Simulation summary

Within EV93, ordered Al₀.₅Ga₀.₅F₃ (space group R3̄) is found to have an average electronic part of the relative permittivity of 2.070, a direction-averaged n(0) of 1.439 and a ne − no of 0.004.